{"formula": "Pnma GeSe(100) on Pnma BeAl2O4(100)", "xc": "r²SCAN+rVV10 with HSE06 band edges", "E_v(GeSe) - E_v(BeAl2O4) [eV]": 2.84, "E_c(GeSe) - E_c(BeAl2O4) [eV]": -4.23}
{"formula": "spinel ZnRh2O4(100)/stannite Cu2CdGeTe4(001)", "xc": "r²SCAN+rVV10 with HSE06 band edges", "E_v(ZnRh2O4) - E_v(Cu2CdGeTe4) [eV]": -0.881, "E_c(ZnRh2O4) - E_c(Cu2CdGeTe4) [eV]": 1.53}